compound & symmetry & method & result \\
\hline
NiAs-type PtBi & - & r2SCAN+rVV10 & plasma frequency along the a axis 7.57 eV; plasma frequency ωp along b 7.57 eV; c-axis plasma frequency 6.61 eV; maximum directional plasma frequency ωp,max 7.57 eV \\
Sb2O3Cl3 & R32 & r2SCAN+rVV10 & plasma frequency along the a axis 2.09 eV; plasma frequency ωp along b 2.09 eV; c-axis plasma frequency 0.82 eV; maximum directional plasma frequency ωp,max 2.09 eV \\
Sc3Si2 & #127 & r2SCAN+rVV10 & plasma frequency along the a axis 2.67 eV; plasma frequency ωp along b 2.67 eV; c-axis plasma frequency 2.31 eV; maximum directional plasma frequency ωp,max 2.67 eV \\
KHf2Zr4As3Te6 & #38 & DFT-r2SCAN & plasma frequency along the a axis 0.32 eV; plasma frequency ωp along b 2.76 eV; c-axis plasma frequency 2.73 eV; ratio of the second-smallest to the smallest plasma frequency 8.4 \\
B19 Mg0.5Cd0.5 & - & r2SCAN+rVV10 & plasma frequency along the a axis 6.64 eV; plasma frequency ωp along b 7.35 eV; c-axis plasma frequency 6.10 eV; maximum directional plasma frequency ωp,max 7.35 eV \\